First-principles data

Y2RhGeSi [C2/m] was studied in r2SCAN meta-GGA, where its Y-4d N(E_F) per eV per Y atom equals 0.50, its Rh-4d N(E_F) per eV per Rh atom equals 0.41, its Ge-4s N(E_F) per eV per Ge atom equals 0.016, its Ge-4p N(E_F) per eV per Ge atom equals 0.32 and its Si-3p N(E_F) per eV per Si atom equals 0.14. Sc6RuCu5 [Cmmm] was studied in r2SCAN meta-GGA, where its Sc-3d N(E_F) per eV per Sc atom equals 0.80, its Ru-4d N(E_F) per eV per Ru atom equals 0.35 and its Cu-3d N(E_F) per eV per Cu atom equals 0.13.